Computed values

[r2SCAN meta-GGA] orthorhombic YIr₂B₂ (Fddd): cell volume (Z = 8) = 582.4 Å³
[r2SCAN meta-GGA] orthorhombic Ag₂GeS₃ (Imm2): cell volume = 266.9 Å³, number of formula units Z = 2
[r2SCAN meta-GGA] orthorhombic Ti₂Ge (Pnma): cell volume = 197.5 Å³, number of atoms in the cell = 12, volume per atom = 16.46 Å³
[HSEsol] rhombohedral Ba₂OS (R3̄m): cell volume (hexagonal axes) = 306.8 Å³, number of atoms in the cell = 12
[r2SCANh] triclinic Mg₂₃PtN₁₆ (P1): cell volume (40 atoms) = 488.4 Å³
[HSE06 hybrid DFT] orthorhombic MgSc₂Zn (Cmmm): cell volume (8 atoms) = 169.2 Å³
[DFT (PBEsol)] rhombohedral Ru₂CoPtSi₈ (R3̄m): cell volume (hexagonal axes) = 526.8 Å³, number of formula units Z = 3, volume per atom = 14.63 Å³
[SevenNet-0 (machine-learned potential)] orthorhombic Hf₂ZrNbO₈ (Pmm2): cell volume = 135.8 Å³, number of formula units Z = 1